[r2SCAN meta-GGA] Heusler Pd2LiGe: elastic stiffness constant C11 = 148 GPa, elastic stiffness constant C12 = 129 GPa, elastic stiffness constant C44 = 71.6 GPa